DFT (r2SCAN) predicts that SrCa<sub>2</sub>YPd (space group #123) has an imaginary part of the interband dielectric function at 0.5 eV of 55, an imaginary part of the interband dielectric function at 0.75 eV of 44, an imaginary part of the interband dielectric function at 1 eV of 33, an imaginary part of the interband dielectric function at 1.25 eV of 22, an imaginary part of the interband dielectric function at 1.5 eV of 16 and an imaginary part of the interband dielectric function at 2 eV of 11. DFT (r2SCAN) gives BaCu12Si6 (space group R-3m) an imaginary part of the interband dielectric function at 3 eV of 13 and an imaginary part of the interband dielectric function at 5 eV of 6.2. DFT (r2SCAN) gives La<sub>3</sub>Cu<sub>2</sub>Ag<sub>4</sub> (space group #12) an imaginary part of the interband dielectric function at 0.5 eV of 48, an imaginary part of the interband dielectric function at 0.75 eV of 45, an imaginary part of the interband dielectric function at 1 eV of 53, an imaginary part of the interband dielectric function at 1.25 eV of 40, an imaginary part of the interband dielectric function at 1.5 eV of 16 and an imaginary part of the interband dielectric function at 2 eV of 6.9. DFT (r2SCAN) predicts that Sc<sub>3</sub>Pd<sub>7</sub> (space group #12) has an imaginary part of the interband dielectric function at 0.5 eV of 49, an imaginary part of the interband dielectric function at 0.75 eV of 31, an imaginary part of the interband dielectric function at 1 eV of 19, an imaginary part of the interband dielectric function at 1.25 eV of 18, an imaginary part of the interband dielectric function at 1.5 eV of 18 and an imaginary part of the interband dielectric function at 2 eV of 22. DFT (r2SCAN) gives Ba<sub>2</sub>CaPt<sub>2</sub> (space group #71) an imaginary part of the interband dielectric function at 3 eV of 7.7 and an imaginary part of the interband dielectric function at 5 eV of 4.5. DFT (r2SCAN) predicts that Ca<sub>2</sub>Zn<sub>2</sub>Ga<sub>3</sub> (space group #12) has an imaginary part of the interband dielectric function at 3 eV of 13 and an imaginary part of the interband dielectric function at 5 eV of 5.4. r2SCAN+U gives Sr<sub>3</sub>Mn<sub>2</sub>RhO<sub>9</sub> (space group #164) an imaginary part of the interband dielectric function at 3 eV of 2.1 and an imaginary part of the interband dielectric function at 5 eV of 3.1. DFT (r2SCAN) gives MgPdAu<sub>6</sub> (space group #69) an imaginary part of the interband dielectric function at 0.5 eV of 80, an imaginary part of the interband dielectric function at 0.75 eV of 27, an imaginary part of the interband dielectric function at 1 eV of 11, an imaginary part of the interband dielectric function at 1.25 eV of 7.4, an imaginary part of the interband dielectric function at 1.5 eV of 6.4 and an imaginary part of the interband dielectric function at 2 eV of 8.0. DFT (r2SCAN) gives Rh<sub>5</sub>GeB<sub>2</sub> (space group #71) an imaginary part of the interband dielectric function at 0.5 eV of 77, an imaginary part of the interband dielectric function at 0.75 eV of 58, an imaginary part of the interband dielectric function at 1 eV of 48, an imaginary part of the interband dielectric function at 1.25 eV of 38, an imaginary part of the interband dielectric function at 1.5 eV of 37 and an imaginary part of the interband dielectric function at 2 eV of 27. DFT (r2SCAN) predicts that Zn3Al5 (space group P4/mmm) has an imaginary part of the interband dielectric function at 3 eV of 8.1 and an imaginary part of the interband dielectric function at 5 eV of 1.7. DFT (r2SCAN) predicts that Y<sub>2</sub>ScPd<sub>3</sub> (space group #164) has an imaginary part of the interband dielectric function at 3 eV of 4.5 and an imaginary part of the interband dielectric function at 5 eV of 9.8. DFT (r2SCAN) predicts that Sc<sub>3</sub>HfNi<sub>2</sub> (space group #26) has an imaginary part of the interband dielectric function at 0.5 eV of 55, an imaginary part of the interband dielectric function at 0.75 eV of 32, an imaginary part of the interband dielectric function at 1 eV of 23, an imaginary part of the interband dielectric function at 1.25 eV of 21, an imaginary part of the interband dielectric function at 1.5 eV of 21 and an imaginary part of the interband dielectric function at 2 eV of 19. DFT (r2SCAN) gives Mg<sub>2</sub>RhZn (space group #6) an imaginary part of the interband dielectric function at 0.5 eV of 70, an imaginary part of the interband dielectric function at 0.75 eV of 54, an imaginary part of the interband dielectric function at 1 eV of 35, an imaginary part of the interband dielectric function at 1.25 eV of 25, an imaginary part of the interband dielectric function at 1.5 eV of 20 and an imaginary part of the interband dielectric function at 2 eV of 15. DFT (r2SCAN) predicts that HfNiP (space group Pnma) has an imaginary part of the interband dielectric function at 0.5 eV of 45, an imaginary part of the interband dielectric function at 0.75 eV of 33, an imaginary part of the interband dielectric function at 1 eV of 24, an imaginary part of the interband dielectric function at 1.25 eV of 19, an imaginary part of the interband dielectric function at 1.5 eV of 17 and an imaginary part of the interband dielectric function at 2 eV of 22. DFT (r2SCAN) predicts that Rh<sub>2</sub>TiGa (space group #139) has an imaginary part of the interband dielectric function at 3 eV of 27 and an imaginary part of the interband dielectric function at 5 eV of 11. r2SCAN+rVV10 predicts that La<sub>2</sub>MgSb<sub>4</sub> (space group #115) has an imaginary part of the interband dielectric function at 0.5 eV of 20, an imaginary part of the interband dielectric function at 0.75 eV of 13, an imaginary part of the interband dielectric function at 1 eV of 7.5, an imaginary part of the interband dielectric function at 1.25 eV of 6.6, an imaginary part of the interband dielectric function at 1.5 eV of 7.0 and an imaginary part of the interband dielectric function at 2 eV of 9.7. DFT (r2SCAN) predicts that La<sub>5</sub>Ge<sub>2</sub>C<sub>2</sub> (space group #55) has an imaginary part of the interband dielectric function at 0.5 eV of 26, an imaginary part of the interband dielectric function at 0.75 eV of 25, an imaginary part of the interband dielectric function at 1 eV of 25, an imaginary part of the interband dielectric function at 1.25 eV of 22, an imaginary part of the interband dielectric function at 1.5 eV of 20 and an imaginary part of the interband dielectric function at 2 eV of 20. DFT (r2SCAN) gives BaIn<sub>4</sub>Ga<sub>3</sub> (space group #123) an imaginary part of the interband dielectric function at 3 eV of 17 and an imaginary part of the interband dielectric function at 5 eV of 3.3. DFT (r2SCAN) gives Y<sub>2</sub>Rh<sub>3</sub>Ir<sub>2</sub>B<sub>4</sub> (space group #69) an imaginary part of the interband dielectric function at 3 eV of 9.9 and an imaginary part of the interband dielectric function at 5 eV of 9.6. DFT (r2SCAN) gives BaZn<sub>2</sub> (space group #15) an imaginary part of the interband dielectric function at 3 eV of 11 and an imaginary part of the interband dielectric function at 5 eV of 3.8. DFT (r2SCAN) gives NbFe<sub>2</sub>Ni (space group #123) an imaginary part of the interband dielectric function at 3 eV of 29 and an imaginary part of the interband dielectric function at 5 eV of 9.6. DFT (r2SCAN) predicts that LiMgPb<sub>2</sub> (space group #123) has an imaginary part of the interband dielectric function at 3 eV of 3.2 and an imaginary part of the interband dielectric function at 5 eV of 3.5. DFT (r2SCAN) predicts that PdCu<sub>2</sub>Zn (space group #123) has an imaginary part of the interband dielectric function at 0.5 eV of 27, an imaginary part of the interband dielectric function at 0.75 eV of 28, an imaginary part of the interband dielectric function at 1 eV of 33, an imaginary part of the interband dielectric function at 1.25 eV of 27, an imaginary part of the interband dielectric function at 1.5 eV of 24 and an imaginary part of the interband dielectric function at 2 eV of 16. DFT (r2SCAN) predicts that YNi<sub>2</sub>Ga<sub>3</sub> (space group #63) has an imaginary part of the interband dielectric function at 3 eV of 14 and an imaginary part of the interband dielectric function at 5 eV of 11. DFT (r2SCAN) predicts that Mg<sub>14</sub>GaSi (space group #187) has an imaginary part of the interband dielectric function at 0.5 eV of 166, an imaginary part of the interband dielectric function at 0.75 eV of 104, an imaginary part of the interband dielectric function at 1 eV of 76, an imaginary part of the interband dielectric function at 1.25 eV of 53, an imaginary part of the interband dielectric function at 1.5 eV of 42 and an imaginary part of the interband dielectric function at 2 eV of 17. DFT (r2SCAN) gives La2IrPdP2 (space group P-6m2) an imaginary part of the interband dielectric function at 0.5 eV of 47, an imaginary part of the interband dielectric function at 0.75 eV of 27, an imaginary part of the interband dielectric function at 1 eV of 24, an imaginary part of the interband dielectric function at 1.25 eV of 19, an imaginary part of the interband dielectric function at 1.5 eV of 13 and an imaginary part of the interband dielectric function at 2 eV of 10. DFT (r2SCAN) predicts that ErPd2Si2 (space group I4/mmm, tetragonal) has an imaginary part of the interband dielectric function at 3 eV of 7.5 and an imaginary part of the interband dielectric function at 5 eV of 7.4. DFT (r2SCAN) predicts that Zr3RuGa3 (space group C2/m) has an imaginary part of the interband dielectric function at 0.5 eV of 76, an imaginary part of the interband dielectric function at 0.75 eV of 39, an imaginary part of the interband dielectric function at 1 eV of 31, an imaginary part of the interband dielectric function at 1.25 eV of 25, an imaginary part of the interband dielectric function at 1.5 eV of 23 and an imaginary part of the interband dielectric function at 2 eV of 18. DFT (r2SCAN) gives AgZnIn<sub>2</sub> (space group #38) an imaginary part of the interband dielectric function at 0.5 eV of 75, an imaginary part of the interband dielectric function at 0.75 eV of 71, an imaginary part of the interband dielectric function at 1 eV of 65, an imaginary part of the interband dielectric function at 1.25 eV of 48, an imaginary part of the interband dielectric function at 1.5 eV of 42 and an imaginary part of the interband dielectric function at 2 eV of 19. r2SCAN+U predicts that Sr<sub>2</sub>CuRuO<sub>6</sub> (space group #87) has an imaginary part of the interband dielectric function at 3 eV of 6.4 and an imaginary part of the interband dielectric function at 5 eV of 6.0. DFT (r2SCAN) predicts that BaLaAu<sub>2</sub>Sn<sub>2</sub> (space group #164) has an imaginary part of the interband dielectric function at 3 eV of 8.6 and an imaginary part of the interband dielectric function at 5 eV of 7.4. DFT (r2SCAN) gives La<sub>2</sub>Pd<sub>3</sub>Al (space group #194) an imaginary part of the interband dielectric function at 0.5 eV of 92, an imaginary part of the interband dielectric function at 0.75 eV of 61, an imaginary part of the interband dielectric function at 1 eV of 35, an imaginary part of the interband dielectric function at 1.25 eV of 29, an imaginary part of the interband dielectric function at 1.5 eV of 32 and an imaginary part of the interband dielectric function at 2 eV of 21.